PdZnInGa (I4mm, no. 107) by DFT-r2SCAN => 5p orbital population per In atom (occupied states) 2.3, In 5p-band center vs. EF (occupied states) -3.63 eV, 4s orbital population per Ga atom (occupied states) 1.2, Ga 4s-band center vs. EF (occupied states) -6.47 eV, 4p orbital population per Ga atom (occupied states) 2.1, Ga 4p-band center vs. EF (occupied states) -3.52 eV
HfZr2Co9 (R-3m, no. 166), (0001)-plane biaxial strain: -2% by DFT-PBEsol => atomic volume 12.1 A^3/atom
C18H16N2O6 (P-1, no. 2) by r2SCAN+rVV10 => electron band mass 8.30 mₑ
ZrSnO4 (Cmmm), electrons by r2SCAN + SOC => S at carrier concentration 1e+18 cm⁻³ and T = 300 K -378 μV/K, S at carrier concentration 1e+19 cm⁻³ and T = 300 K -190 μV/K, S at carrier concentration 1e+20 cm⁻³ and T = 300 K -58 μV/K